Simulation summary

1. TaNb4S4 [Pm], (110) surface: DFT (r2SCAN) surface energy 1.25 J/m²
2. Tl2MgSe2 [R-3m, rhombohedral], (10-17) surface: r²SCAN+rVV10 (remark: perhaps lowered by a distortion) surface energy 0.35 J/m²
3. layered hexagonal MgMoN2, (0001) surface: DFT (r2SCAN) surface energy 2.73 J/m²
4. HfCo4Ge6 [I-42m, tetragonal], (100) surface, 9.2 Å film: HSE03 (remark: doubtful: it includes the strain energy of another functional's geometry) surface energy 1.76 J/m²
5. TiTa3C4 [I4/mmm, tetragonal], (100) surface: DFT (r2SCAN) surface energy 1.78 J/m²
6. PbGeTe2 [R3m, rhombohedral], (11-20) surface: r²SCAN+rVV10 surface energy 0.43 J/m²
7. inverse spinel MgIn2O4 [P4122, tetragonal], (210) surface, half a plane of Mg2O4 termination above MgIn3O4: DFT (r2SCAN) surface energy 1.42 J/m²
8. HfGe2 [Cmcm, orthorhombic], (010) surface: r²SCAN+rVV10 surface energy 1.54 J/m²